{"compound": "Li5 O6 Re1", "space_group": "C2/m", "method": "DFT (r2SCAN)", "mean on site force constant (Li) [N/m]": 58, "mean on site force constant (Re) [N/m]": 789, "mean on site force constant (O) [N/m]": 232}
{"compound": "Ca1 Pr2 S3", "space_group": "P-3m1", "system": "constrained to the CaLu2S3 lattice", "method": "PBEsol+SOC", "magnetic moment [μB/atom]": 0.73}
{"compound": "Co1 O4 P1", "space_group": "Cmcm", "method": "r²SCAN+U", "electrons per atom (filled shells, Co 3d)": 6.8, "band centre from the valence band top (filled shells, Co 3d) [eV]": -4.78, "electrons per atom (filled shells, P 3p)": 1.0, "band centre from the valence band top (filled shells, P 3p) [eV]": -5.34, "electrons per atom (filled shells, O 2p)": 5.0, "band centre from the valence band top (filled shells, O 2p) [eV]": -3.16}
{"compound": "Co1 Cu1 In1 Ti1", "space_group": "F-43m", "method": "OFR2", "volume [Å³/atom]": 14.0}